Calculated properties

compound; symmetry; case; functional; remark; top zone-centre optical mode [cm-1]
LiNbO3-type zinc metatitanate; R3c; uniaxial strain ε = -4.5% along [0001]; DFT (r2SCAN); without LO-TO splitting; 792
hexagonal Li1 Pr1 Sn1; P6₃mc; -; DFT (r2SCAN); without LO-TO splitting; 397